{"compound": "VCoPd6", "space_group": "P4/mmm", "method": "r²SCAN + spin-orbit coupling", "orbital moments (spins along c, Co) [μB]": 0.071, "orbital moments (spins along a, Co) [μB]": 0.087}
{"compound": "Ni3VTe4", "space_group": "P-43m, cubic", "method": "r²SCAN + spin-orbit coupling", "orbital moments (spins along a, Ni) [μB]": 0.028, "orbital moments (spins along a, V) [μB]": -0.038}
{"compound": "HfCoNiPt", "space_group": "Pmmm, orthorhombic", "method": "r²SCAN + spin-orbit coupling", "orbital moments (spins along b, Hf) [μB]": -0.009, "orbital moments (spins along b, Ni) [μB]": 0.005, "orbital moments (spins along b, Pt) [μB]": 0.026, "orbital moments (spins along c, Co) [μB]": 0.060}
{"compound": "Ni5CoSe8", "space_group": "F-43m", "method": "r²SCAN + spin-orbit coupling", "orbital moments (spins along a, Co) [μB]": 0.101}
{"compound": "CaCo2GeN", "space_group": "Cmcm, orthorhombic", "method": "r²SCAN + spin-orbit coupling", "orbital moments (spins along c, Co) [μB]": 0.053, "orbital moments (spins along a, Co) [μB]": 0.046}
{"compound": "Hf2ZrCo", "space_group": "P4/mmm, tetragonal", "method": "r²SCAN + spin-orbit coupling", "orbital moments (spins along c, Hf) [μB]": -0.002, "orbital moments (spins along c, Co) [μB]": 0.065, "orbital moments (spins along a, Co) [μB]": 0.067}
{"compound": "CoNi4Cu5", "space_group": "C2/m", "method": "r²SCAN + spin-orbit coupling", "orbital moments (spins along [−0.90 0 1], Co) [μB]": 0.068, "orbital moments (spins along b, Co) [μB]": 0.067}
{"compound": "Ca2FeIr4Si3", "space_group": "P-4m2, tetragonal", "method": "r²SCAN + spin-orbit coupling", "orbital moments (spins along c, Fe) [μB]": 0.053, "orbital moments (spins along a, Fe) [μB]": 0.054}
{"compound": "CrRh2Pt8", "space_group": "C2/m, monoclinic", "method": "r²SCAN + spin-orbit coupling", "orbital moments (spins along b, Cr) [μB]": 0.133}
{"compound": "Ti3VN4", "space_group": "Pm-3m, cubic", "method": "r²SCAN + spin-orbit coupling", "orbital moments (spins along a, V) [μB]": -0.020}
{"compound": "CoMnTe", "space_group": "F-43m", "method": "r²SCAN + spin-orbit coupling", "orbital moments (spins along a, Co) [μB]": -0.006, "orbital moments (spins along a, Mn) [μB]": 0.022, "orbital moments (spins along a, Te) [μB]": 0.004}
{"compound": "VCo2Zn", "space_group": "P4/mmm, tetragonal", "method": "r²SCAN + spin-orbit coupling", "orbital moments (spins along b, Co) [μB]": 0.042}
{"compound": "NiFeTeO6", "space_group": "P4_2nm, tetragonal", "method": "r²SCAN + spin-orbit coupling", "orbital moments (spins along c, Ni) [μB]": 0.062, "orbital moments (spins along c, Fe) [μB]": 0.011, "orbital moments (spins along a, Ni) [μB]": 0.049, "orbital moments (spins along a, Fe) [μB]": 0.012}
{"compound": "K2CuCrSe4", "space_group": "Fddd, orthorhombic", "method": "r²SCAN + spin-orbit coupling", "orbital moments (spins along c, Cu) [μB]": 0.005, "orbital moments (spins along c, Cr) [μB]": -0.014, "orbital moments (spins along b, Cu) [μB]": 0.007, "orbital moments (spins along b, Cr) [μB]": -0.012}
{"compound": "Fe2PdPt4Cu", "space_group": "P4mm, tetragonal", "method": "r²SCAN + spin-orbit coupling", "orbital moments (spins along c, Cu) [μB]": -0.003}
{"compound": "ScMn3C2", "space_group": "Amm2", "method": "r²SCAN + spin-orbit coupling", "orbital moments (spins along c, Sc) [μB]": -0.001, "orbital moments (spins along a, Sc) [μB]": -0.002}